YAgO2 in R-3m by PBEsol, on the structure from HSE06 → electronic part of the relative permittivity from the PBEsol functional 5.09